r²SCAN gives hexagonal CoMg₄Y₉ [P6₃/mmc] a total magnetic moment per formula unit of 1.40 μB. r²SCAN gives Mg2FePt9 [P4/mmm] a net magnetic moment of 0.00 μB/formula unit.